First-principles data

[r2SCAN] vanadium oxide (V2O5) (space group #55): electron effective mass m_n* (density of states) = 1.4 m_0, electron effective density of states (Nc) at 300 K = 4.3e+19 per cm³, energy separation between the two lowest conduction bands = 0.21 eV, hole effective mass m_p* = 2.6 m_0, m*_DOS,h = 3.7 m_0, N_v at 300 K = 1.8e+20 per cm³
[r2SCAN+rVV10] (H3O)2ZrF6 (space group #15): average Zr Bader charge = 2.89 e, average O Bader charge = -1.27 e, average H Bader charge = 0.70 e, average F Bader charge = -0.76 e
[r2SCAN with hybrid band edges] La0.8Zn0.2O1.4 gate dielectric on GaN (remark: a learned potential made the glass): VBO (GaN relative to La0.8Zn0.2O1.4) = 0.241 eV
[r2SCAN] ScRuPdZn (space group Pmmm): number of electrons in occupied 3d states per Zn atom = 10, E_F-referenced center of mass of the occupied Zn 3d partial DOS = -6.93 eV